Calculated properties

compound & space group & case & functional & remark & result \\
\hline
Sr2Mg3Au2 & C2/m & - & r2SCAN & - & N(E$_F$) with SOC 0.48 per eV per atom \\
Sb$_2$OSe$_2$ & C2/m & electron transport & HSE06 with spin–orbit coupling & - & absolute Seebeck coefficient S(T = 300 K) at doping level N = 1e+18 cm⁻³ -536 μV/K; absolute Seebeck coefficient S(T = 300 K) at doping level N = 1e+19 cm⁻³ -340 μV/K; absolute Seebeck coefficient S(T = 300 K) at doping level N = 1e+20 cm⁻³ -158 μV/K; absolute Seebeck coefficient S(T = 300 K) at doping level N = 1e+21 cm⁻³ -15 μV/K \\
Sc$_4$BiS$_2$ & R-3m & - & r2SCAN & - & rigidity modulus 35 GPa; elastic modulus (E) 92 GPa \\
C$_{12}$H$_6$Li$_2$O$_4$ & P2$_1$/c & F substitutional on O, Wyckoff position 4e at (0.1, 0.67, 0.57), chemical potentials fixed by the host's decomposition products & r2SCAN+rVV10 with HSE06 band edges & further charges may be stable & ΔE$_f$(q = +1) with the Fermi energy at the VBM 0.65 eV; ΔE$_f$(q = 0) with the Fermi energy at the VBM 2.45 eV; ΔE$_f$(q = -1) with the Fermi energy at the VBM 6.41 eV \\